First-principles data

Ag2Sn2Te3 (P21/c) by r2SCAN+rVV10 => V/N 28.9 Å3/atom
B2 WMo, ε_biax = +2% in the (001) plane by r2SCAN => V/N 16.2 Å3/atom
spinel MgTi₂O₄, ε_biax = -2.4% in the (111) plane by SOGGA => V/N 10.4 Å3/atom
schreibersite (triiron phosphide) by revPBE => V/N 11.4 Å3/atom
MgZrCo₂Ni₂ (Imm2, no. 44), m/n superlattice, m = 1, n = 1 by EAM (force field) => V/N 14.0 Å3/atom
Al₂TeSe₂ (I4₁md, no. 109) by rev-vdW-DF2 => V/N 28.3 Å3/atom
Sr2CuAsTe (P63/mmc) by r2SCAN => V/N 27.8 Å3/atom
KUBr₆ (Cc, no. 9) by r2SCAN+rVV10 => V/N 37.3 Å3/atom
LiCoC₄O₄ (P4̄3m, no. 215), pressurized to 4 GPa by PET-OMat-S (machine-learned potential) => V/N 16.0 Å3/atom
V2WP3 (Pmc21) by r2SCAN => V/N 13.7 Å3/atom
Sr₃Cu₂Zn₉ (Immm, no. 71) by r2SCAN => V/N 20.1 Å3/atom
NaTlTcCl₆ (P3̄1c, no. 163) by r2SCAN+rVV10 => V/N 28.3 Å3/atom